[r2SCAN+U] CaInNpCl6 (P-31c): Cl 3p orbital occupancy per atom = 5.5, mean energy of the filled chlorine 3p states measured from the valence band edge = -3.10 eV